DFT results

| crystal | space group | case | method | remark | result |
|---|---|---|---|---|---|
| Cd<sub>4</sub>SeS<sub>3</sub> | R3m, #160 | - | r2SCAN + SOC | - | undoped Seebeck coefficient (a, 600 K) -569 μV/K; undoped Seebeck coefficient (a, 900 K) -408 μV/K; undoped Seebeck coefficient (c, 600 K) -1012 μV/K; undoped Seebeck coefficient (c, 900 K) -698 μV/K |
| PbZn<sub>4</sub>S<sub>3</sub>Se<sub>2</sub> | C2/m, #12 | - | PET-MAD-S 1.6 (machine-learned potential) | - | lowest optical phonon at the zone centre (negative if imaginary) -70.27 cm⁻¹ |
| La<sub>2</sub>CuN<sub>2</sub>F<sub>2</sub> | I4/mmm, #139 | T = 300 K | r²SCAN | metallic, and in good metals electrons carry most of the heat; the lattice part leaves out scattering by electrons, so may be too high | lattice thermal conductivity within one 100 nm grain (a) 4.9 W/(m K); lattice thermal conductivity within one 100 nm grain (b) 4.9 W/(m K); lattice thermal conductivity within one 100 nm grain (c) 2.4 W/(m K) |
| SrLaIn | P63/mmc | - | r²SCAN | - | shear modulus 24 GPa; Young's modulus 59 GPa |
| BaPbO<sub>3</sub> | C2/m, #12 | - | DSH | - | theoretical band gap 3.13 eV |
| SrAl<sub>2</sub>SiO<sub>3</sub>N<sub>2</sub> | P2<sub>1</sub>2<sub>1</sub>2<sub>1</sub>, #19 | - | r2SCAN shifted to the HSE06 gap | - | refractive index at long wavelengths 1.78; electronic permittivity 3.17; refractive index at 589 nm 1.80; birefringence at long wavelengths 0.011; birefringence at 589 nm 0.011; Abbe number 51 |
| Mn<sub>2</sub>VO<sub>5</sub> | Pnma, #62 | - | r2SCAN+rVV10 | - | volume 11.9 Å³/atom |
| Bi<sub>2</sub>Sn<sub>2</sub>Se<sub>5</sub> | P-3m1, #164 | free holes | r2SCAN + SOC | The undoped crystal's own electrons and holes change the coefficient by 10 μV/K or more up to 10¹⁹ per cm³ at 300 K, up to 10²⁰ at 600 K and up to 10²⁰ at 900 K, and the second set's often at heavier doping and lower temperature too. Those values hang on the gap, and on giving electrons and holes the same relaxation time. r2SCAN usually makes a gap too narrow. HSE06 gives these bands a gap of 0.14 eV | Seebeck coefficient at 900 K (doping 1e+18 per cm³) 91 μV/K; Seebeck coefficient at 900 K (doping 1e+19 per cm³) 101 μV/K; Seebeck coefficient at 900 K (doping 1e+20 per cm³) 170 μV/K; Seebeck coefficient at 900 K (doping 1e+21 per cm³) 118 μV/K |